{"formula": "ScTi4Se8", "sg": "C2", "xc": "DFT (r2SCAN)", "unit-cell volume [Å³]": 576.9, "number of formula units Z": 2}
{"formula": "InAl2F9", "sg": "P321", "xc": "DFT (r2SCAN)", "unit-cell volume [Å³]": 146.6, "number of formula units Z": 1}
{"formula": "Ga2RuIr", "sg": "Fm-3m", "xc": "DFT (PBEsol)", "unit-cell volume [Å³]": 215.8, "number of atoms in the cell": 16, "volume per atom [Å³]": 13.49}
{"formula": "Ag3SbO4", "sg": "R3c", "xc": "DFT (PBEsol)", "unit-cell volume (hexagonal axes) [Å³]": 717.4, "number of atoms in the cell": 48}
{"formula": "W3Mo5", "sg": "Fmmm", "xc": "r2SCAN+SOC", "unit-cell volume [Å³]": 504.0, "number of formula units Z": 4, "volume per atom [Å³]": 15.75}
{"formula": "Zr5Sn6Se16", "sg": "Cm", "xc": "rev-vdW-DF2", "unit-cell volume [Å³]": 1446, "number of atoms in the cell": 54}
{"formula": "ThSi2N4", "sg": "Pnma", "xc": "DFT (r2SCAN)", "unit-cell volume (Z = 4) [Å³]": 295.7}
{"formula": "tsumoite (BiTe)", "xc": "rev-vdW-DF2", "unit-cell volume [Å³]": 418.7, "number of formula units Z": 6, "volume per atom [Å³]": 34.89}
{"formula": "Y2PN", "sg": "P4/mmm", "xc": "MACE-MPA-0 (machine-learned potential)", "unit-cell volume [Å³]": 76.11, "number of formula units Z": 1}
{"formula": "La3AuAl3Si2", "sg": "P-62m", "xc": "DFT (PBEsol)", "unit-cell volume (Z = 1) [Å³]": 197.3}
{"formula": "TlIF4", "sg": "I4/mcm", "xc": "hybrid DFT (HSE06)", "unit-cell volume [Å³]": 532.1, "number of atoms in the cell": 24, "volume per atom [Å³]": 22.17}
{"formula": "CuAgBr2", "sg": "R3m", "xc": "GFN1-xTB (tight binding)", "unit-cell volume (hexagonal axes) [Å³]": 332.6, "number of atoms in the cell": 12}
{"formula": "Ti4Au2In5", "sg": "P2/m", "xc": "DFT (r2SCAN)", "unit-cell volume [Å³]": 215.2, "number of formula units Z": 1}
{"formula": "GaAl4Sb5", "sg": "Cm", "xc": "MACE-MPA-0 (machine-learned potential)", "unit-cell volume [Å³]": 597.8, "number of formula units Z": 2}
{"formula": "α-MoO3", "xc": "rev-vdW-DF2", "unit-cell volume (16 atoms) [Å³]": 206.1}
{"formula": "CuAg4Au3Al", "sg": "Cm", "xc": "DFT (r2SCAN)", "unit-cell volume [Å³]": 296.4, "number of atoms in the cell": 18}
{"formula": "AgI", "sg": "F-43m", "xc": "PET-OMat-S (machine-learned potential)", "unit-cell volume [Å³]": 291.2, "number of formula units Z": 4}
{"formula": "CsCl-type LiAg", "xc": "DFT (r2SCAN)", "unit-cell volume [Å³]": 31.16, "number of formula units Z": 1}
{"formula": "orthorhombic BaBr2", "sg": "Pnma", "xc": "DFT (PBEsol)", "unit-cell volume [Å³]": 397.1, "number of formula units Z": 4, "volume per atom [Å³]": 33.09}
{"formula": "Hf3N4", "sg": "R-3m", "xc": "DFT (r2SCAN)", "unit-cell volume (hexagonal axes, 21 atoms) [Å³]": 251.9, "volume per atom [Å³]": 12.00}
{"formula": "Li6Pu2O7", "sg": "P-1", "xc": "r2SCAN+U", "unit-cell volume (15 atoms) [Å³]": 183.2}
{"formula": "ZrTaAlC", "sg": "P-6m2", "xc": "DFT (LDA)", "unit-cell volume [Å³]": 241.3, "number of atoms in the cell": 16, "volume per atom [Å³]": 15.08}
{"formula": "Pb2ScPaO6", "sg": "R3", "xc": "DFT (r2SCAN)", "unit-cell volume (hexagonal axes, 30 atoms) [Å³]": 453.6}
{"formula": "IrO2", "sg": "P42/mnm", "xc": "DFT (PBEsol)", "unit-cell volume (Z = 2) [Å³]": 63.06, "volume per atom [Å³]": 10.51}